Calculated properties

## CaW₃O₉ (P2₁/m)
HSE06 results
calculated band gap: 0.00 eV